Formula	Space group	Functional	Result
GaZn2Ni20B6	#225	r2SCAN meta-GGA	cell volume per atom 9.7 Å^3/atom
CuO	#131	r2SCAN+U+rVV10	computed energy gap 1.07 eV
Ga5VTi4	#123	r2SCAN meta-GGA	logarithmic volume derivative of the magnetic moment 4.63; B 121 GPa
MnNa3Cs3Cl8	#166	HSE06 hybrid DFT	computed minimum direct band gap 4.94 eV